1. tetragonal Sc₂AuIn in P4/mmm, no. 123: hybrid DFT (HSE06) unit-cell volume (4 atoms) 84.15 Å³
2. orthorhombic Rh₅Ga₂Sb in Pbam, no. 55: DFT (r2SCAN) unit cell volume (16 atoms) 235.4 Å³
3. Y2ZrIr2In3 in Amm2: DFT (r2SCAN) unit cell volume (Z = 2) 351.8 Å³
4. tetragonal Na₃Mg₃As₂P in P4/nmm, no. 129: DFT (r2SCAN) volume of the conventional unit cell 401.9 Å³, number of formula units Z 2, volume per atom 22.33 Å³
5. trigonal Ta₅SiC₆ in P31m, no. 157: MACE-MPA-0 (machine-learned potential) volume of the conventional unit cell (Z = 1) 151.1 Å³
6. monoclinic RbMoS₂ in P2₁/m, no. 11: DFT (r2SCAN) cell volume 175.6 Å³, number of formula units Z 2, volume per atom 21.95 Å³
7. triclinic Y₇TiGeW₇O₃₂ in P1, no. 1: r²SCAN+U unit cell volume 596.2 Å³, number of atoms in the cell 48
8. tetragonal Cd₃Te₂I₂ in P-4m2, no. 115: r²SCAN+rVV10 conventional cell volume (7 atoms) 262.5 Å³
9. NbBGe2 in P3m1: DFT-PBEsol unit cell volume 66.49 Å³, number of atoms in the cell 4
10. cubic HfTa₃CN₃ in Pm-3m, no. 221: PET-OMAD-S (machine-learned potential) unit cell volume (Z = 1) 86.11 Å³, volume per atom 10.76 Å³
11. tetragonal Cs₂PdO₂ in I4/mmm, no. 139: r²SCAN+rVV10 unit cell volume 266.1 Å³, number of atoms in the cell 10
12. rhombohedral TeSe₂ in R-3m, no. 166: rev-vdW-DF2 cell volume (hexagonal axes) 253.0 Å³, number of atoms in the cell 9, volume per atom 28.11 Å³